Computed values

formula, symmetry, case, theory, remark, result
Ti₄CdCu₃O₁₂, Im3̄, -, PBE0, -, computed Eg 4.02 eV
CrSrKBr₆, P3̄1c, -, r2SCAN+U+rVV10, -, zz component of the K electric-field-gradient tensor in its principal axis system 0.018 ×10²¹ V/m²; EFG asymmetry (K) 0.00; absolute value of the nuclear quadrupole coupling constant of potassium 0.026 MHz; highest nuclear quadrupole resonance frequency of potassium 0.013 MHz; zz component of the Sr electric-field-gradient tensor in its principal axis system 3.63 ×10²¹ V/m²; EFG asymmetry (Sr) 0.00
Sr₃GeO₅, P4/ncc, -, "an estimate of Ce³⁺'s light (r2SCAN+U ΔSCF and a learned potential's force constants, scaled to measurement)", -, "estimated Eem (Ce³⁺, 5d→4f) 2.75 eV"
SnBi₆O₁₂, R3̄, -, DFT (r2SCAN), -, hydrostatic bulk modulus 99.2 GPa
Na2LiAlP2, Cmce, holes, r2SCAN + SOC, -, "Seebeck coefficient (1e+18 cm⁻³ doping, 600 K) 723 μV K⁻¹; Seebeck coefficient (1e+19 cm⁻³ doping, 600 K) 524 μV K⁻¹; Seebeck coefficient (1e+20 cm⁻³ doping, 600 K) 327 μV K⁻¹; Seebeck coefficient (1e+21 cm⁻³ doping, 600 K) 138 μV K⁻¹"
pentaniobium trisilicide (Nb₅Si₃), I4/mcm, +3% uniaxial strain along [100], DFT (PBEsol), -, DOS within ~0.4 eV of EF 0.444 states/eV per atom; E_strain 14.48 meV/atom; axial stress under uniaxial loading (tensile positive) 9.580 GPa
WO₈P₂, C2/m, "(201) surface, terminated by O over 2 O, P (out of OP), a half-occupied layer of W, O (out of OP), 2 O and O", r2SCAN+rVV10, -, bulk CBM minus lowest unoccupied surface-state energy 0.79 eV; half the trace of the surface stress tensor (tensile positive) -0.3 N/m
α-quartz silicon dioxide, -, Cu at an interstitial site complexed with a Hf substitutional on Si (Cuᵢ–Hf_Si), hybrid DFT (HSE06), the host may rearrange around Hf_Si–Cu_i(-1), metastable acceptor level (0/-) above Ev 4.96 eV; metastable acceptor level (0/-) below Ec 2.82 eV
Mg5ZnO6, C2/m, electrons, r2SCAN + SOC, -, maximum PF/τ at 300 K 2.5 ×10¹⁰ W/(m K² s); maximum PF/τ at 600 K 6.8 ×10¹⁰ W/(m K² s); maximum PF/τ at 900 K 12 ×10¹⁰ W/(m K² s)
pyrite-type ruthenium oxide, -, -, DFT (r2SCAN), -, maximum spin moment within an atomic sphere 0.57 μB; mean spin-splitting energy over the uppermost 1 eV of the occupied bands 0.067 eV; mean spin-splitting energy over the first 1 eV of the unoccupied bands 0.080 eV; maximum spin polarisation of the current 7 %; relative energy of the lowest-lying non-altermagnetic spin structure (lowest altermagnet taken as zero) 1.8 meV per magnetic atom
MgGeP₂(110) covered by LaSb(100), -, -, r2SCAN+rVV10, -, shortest nearest-neighbor distance across the interface 2.59 Å; interface dipole barrier -0.577 eV
LaScCu3, Cmcm, -, DFT (r2SCAN), -, "intraband plasma frequency 3.77 eV; Fermi-surface rms average of vF 3.59 ×10⁵ m/s; ρ·λ 13.5 ×10⁻¹⁶ Ω m²; ωp,min 3.05 eV; maximum plasma frequency 4.48 eV; resistivity–mean free path product along the best axis 9.89 ×10⁻¹⁶ Ω m²"